Computed values

Q: What does r2SCAN meta-GGA give for Cs3Mo2N5 [I41]?
A: The volume of the unit cell (80 atoms) is 1838 Å³.

Q: What does r²SCAN+rVV10 give for Au2Sc2SnS4 [Cm, no. 8]?
A: The volume of the unit cell is 2976 Å³, the number of atoms in the cell is 144 and the volume per atom is 20.67 Å³.

Task: estimate the HSE06 hybrid DFT result for BaTeO3 [R-3, no. 148].
Answer: volume of the unit cell (hexagonal axes, Z = 6) 634.5 Å³

Task: estimate the OFR2 result for SrCaSn [F-43m].
Answer: volume of the unit cell 457.4 Å³ and number of atoms in the cell 12

Q: What does r2SCAN meta-GGA give for HfTiZn4 [Pmmm, no. 47]?
A: The volume of the unit cell is 94.68 Å³ and the number of atoms in the cell is 6.

Q: What does DFT-LDA give for Pt2CuLi [Fm-3m, no. 225]?
A: The volume of the unit cell is 201.2 Å³, the number of formula units Z is 4 and the volume per atom is 12.57 Å³.

Q: What does PET-OMAD-S (machine-learned potential) give for Zn4Se3O [P-43m]?
A: The volume of the unit cell (Z = 1) is 154.1 Å³.

Q: What does DFT (PBEsol) give for TiO2-II [Pbcn, no. 60]?
A: The volume of the unit cell is 121.9 Å³ and the number of formula units Z is 4.

Task: estimate the r2SCAN meta-GGA result for Mg2BN2Br [C2/c, no. 15].
Answer: volume of the unit cell 370.6 Å³ and number of atoms in the cell 24

Task: estimate the DFT (PBEsol) result for HfZrTi2Se8 [Pmm2, no. 25].
Answer: volume of the unit cell 254.6 Å³ and number of atoms in the cell 12

Task: estimate the r2SCAN meta-GGA result for Ag8BSe6 [Pmn21, no. 31].
Answer: volume of the unit cell 627.0 Å³ and number of atoms in the cell 30

Q: What does SevenNet-0+D3(BJ) (machine-learned potential) give for ZnCdSbN3 [Cm]?
A: The volume of the unit cell (Z = 8) is 694.7 Å³ and the volume per atom is 14.47 Å³.

Q: What does SevenNet-l3i5 (machine-learned potential) give for Ni5PdIn2 [I4/mmm]?
A: The volume of the unit cell is 220.3 Å³ and the number of formula units Z is 2.

Q: What does PET-OMat-S (machine-learned potential) give for MnFeCoNi9 [P4mm, no. 99]?
A: The volume of the unit cell is 132.5 Å³, the number of atoms in the cell is 12 and the volume per atom is 11.04 Å³.

Task: estimate the DFT (PBEsol) result for CsIrTe2 [P-3m1, no. 164].
Answer: volume of the unit cell (4 atoms) 120.9 Å³

Q: What does DFT-LDA give for In2Ga3As5 [R3m, no. 160]?
A: The volume of the unit cell (hexagonal axes) is 731.2 Å³ and the number of formula units Z is 3.